Simulation summary

optPBE-vdW run on Ni2ZrP2 in I4/mmm finished: volume of the conventional unit cell (10 atoms) = 133.8 Å³
r2SCAN+rVV10 run on Cu2In2TeS3 in C2 finished: volume of the unit cell = 366.7 Å³, number of atoms in the cell = 16
r²SCAN run on HgAg2SiSe4 in I-42m finished: volume of the conventional unit cell = 413.9 Å³, number of atoms in the cell = 16
mBEEF run on RhRb3H6 in Fm-3m finished: unit cell volume = 687.7 Å³, number of atoms in the cell = 40
PET-MAD-S 1.6 (machine-learned potential) run on SnCuAg in I4/mmm finished: conventional cell volume (12 atoms) = 221.0 Å³
r²SCAN run on Co3B (tricobalt boride) in Pnma finished: unit-cell volume (16 atoms) = 147.8 Å³
PBE run on HfSnSiO6 in P2 finished: volume of the unit cell = 183.6 Å³, number of atoms in the cell = 9
r²SCAN run on Pd5Ti3 in P4/mmm finished: unit cell volume = 122.8 Å³, number of formula units Z = 1
LDA run on MgSe (magnesium selenide) in P63mc finished: volume of the unit cell = 506.2 Å³, number of formula units Z = 10
HSE06 run on AgZn3GaS5 in P1 finished: unit-cell volume = 414.2 Å³, number of atoms in the cell = 20
r2SCAN+D4 run on (C2H10N2)Br2 in C2/m finished: volume of the unit cell (Z = 2) = 340.5 Å³
r2SCAN+rVV10 run on HgKSb in P63/mmc finished: unit cell volume = 200.2 Å³, number of formula units Z = 2
r²SCAN run on Zn5Mg in Cmmm finished: unit cell volume (12 atoms) = 182.0 Å³, volume per atom = 15.17 Å³
r²SCAN run on Ni3UB2 in P6/mmm finished: conventional cell volume (6 atoms) = 66.48 Å³
r²SCAN run on TiSi2S6 in P-31m finished: cell volume V = 155.8 Å³, number of formula units Z = 1
PET-OMAD-S (machine-learned potential) run on Ru (ruthenium) in Fmm2 finished: cell volume (12 atoms) = 161.5 Å³
PBEsol run on Lu2Ba2Se5 in Ima2 finished: conventional cell volume (36 atoms) = 1152 Å³, volume per atom = 32.01 Å³
r²SCAN run on Ag4LaCaSi4 in P4/mmm finished: unit-cell volume (Z = 1) = 194.1 Å³
r2SCAN+D4 run on (PBrCl2)(PBr2Cl) in P1 finished: unit cell volume = 248.1 Å³, number of formula units Z = 1
PBEsol run on Ag4Mg2Sr in I4/mmm finished: volume of the conventional unit cell = 288.9 Å³, number of atoms in the cell = 14
MACE-MPA-0+D3(BJ) (machine-learned potential) run on Bi4Ir4TeS3 in R3 finished: conventional cell volume (hexagonal axes, 36 atoms) = 738.3 Å³, volume per atom = 20.51 Å³
r2SCAN+rVV10 run on BaSb2As in C2 finished: unit cell volume (16 atoms) = 516.0 Å³, volume per atom = 32.25 Å³
PBEsol run on Ge7Si in P3m1 finished: cell volume (16 atoms) = 360.6 Å³
r²SCAN run on GaIr3Y2Si4 in P-4m2 finished: unit cell volume (Z = 1) = 168.4 Å³
PBE0 run on higher manganese silicide Mn15Si26 finished: cell volume V = 2022 Å³, number of formula units Z = 4
SevenNet-l3i5 (machine-learned potential) run on Al3TaTi2 in P4/mmm finished: volume of the unit cell (6 atoms) = 99.26 Å³, volume per atom = 16.54 Å³
RPBE run on CsSCN (cesium thiocyanate) in Pnma (remark: it relaxed far from the starting structure) finished: cell volume (Z = 4) = 593.9 Å³
WC run on Ga2Au2Ba in P4/nmm finished: unit cell volume (Z = 2) = 222.2 Å³
optB88-vdW run on Sn2ZrHfAs2 in P4mm finished: volume of the unit cell = 133.8 Å³, number of formula units Z = 1
PET-MAD-S 1.6+D3(BJ) (machine-learned potential) run on PdFr2Br6 in Fm-3m finished: unit cell volume = 1207 Å³, number of atoms in the cell = 36
LDA run on CsCl-type ZnTm finished: unit-cell volume (2 atoms) = 40.77 Å³
r2SCAN+rVV10 run on RbCs2Br3 in P-3m1 finished: cell volume V = 267.9 Å³, number of formula units Z = 1, volume per atom = 44.65 Å³